Calculated properties

At the r²SCAN level, Pb6Sb6S17 in P21212 shows a conventional cell volume (58 atoms) of 1471 Å³ and a volume per atom of 25.37 Å³.